Simulation summary

## CaSnN2 in R-3m, #166
r2SCAN+rVV10 results
magnetic moment per formula unit: 0.00 μB

## EuRu2P2 in I4/mmm, #139
r2SCAN results
magnetic moment per formula unit: 6.85 μB

## AgNbO2F2 in Cmmm, #65
r2SCAN results
magnetic moment per formula unit: 0.00 μB

## PtCo4 in I4/m
LDA results
magnetic moment per formula unit: 6.99 μB